Calculated properties

Calculations on tetragonal HfPt7 (space group I4/mmm, #139) with r²SCAN yield a number of 5d electrons per hafnium atom in filled states of 2.9, a band center ε_5d − EF of occupied Hf states of -4.02 eV, a number of 5d electrons per platinum atom in filled states of 8.9 and a band center ε_5d − EF of occupied Pt states of -3.49 eV.
Calculations on rock-salt PbSe (space group Fm-3m) (+1.8% shear strain between [001] and [110]) with PET-OMat-S (machine-learned potential) yield a minimum optical phonon frequency ω_min at the Γ point (imaginary modes negative) of 17.25 cm⁻¹.
Calculations on the triclinic Y4Zr3O12 (112) surface (space group P-1, #2) (terminated by O over O and 4 O) with r²SCAN yield a calculated surface band gap of 4.45 eV.
Calculations on ZrNbC2 (space group R-3m) with r²SCAN yield a magnetization M of 0.00 μB per atom.
Calculations on the junction between Cd0.75Zn0.25Se and ZnTe0.75Se0.25 on Cd0.75Zn0.25Se(001) with HSE06 with spin–orbit coupling yield a conduction band offset (second layer relative to the first layer) of 1.00 eV, a valence band offset (first layer relative to the second layer) of -0.694 eV, a calculated band gap Eg of the first layer of 1.54 eV and a calculated band gap Eg of the second layer of 1.84 eV.
Calculations on BiIn2Se4I (space group Pnma) with r2SCAN+rVV10 yield a hole effective mass along [010] of 1.5 m_e, a hole effective mass along [100] of 1.8 m_e and an effective mass of holes in the c direction of 2.8 m_e.
Calculations on tetragonal FeCo8 (space group I4/mmm, #139) with PBEsol+DMFT at 600 K with a fixed double counting, paramagnetic yield an Eg (DMFT, paramagnetic) of 0.0 eV, a max. local √⟨m_z²⟩ (DMFT) of 2.46 Bohr magnetons and a largest screened local moment along one axis from paramagnetic DMFT of 1.94 Bohr magnetons.
With r²SCAN, we obtain for rhombohedral ordered K0.25Li0.75BO2 (space group R-3, #148) a root mean square atomic displacement (K, ∥ c, 298 K) of 0.151 Å, a √⟨u_⊥c²⟩ of K at 298 K of 0.107 Å, a root mean square atomic displacement (Li, ∥ c, 298 K) of 0.113 Å, a √⟨u_⊥c²⟩ of Li at 298 K of 0.120 Å, a root mean square atomic displacement (B, ∥ c, 298 K) of 0.081 Å and a √⟨u_⊥c²⟩ of B at 298 K of 0.078 Å.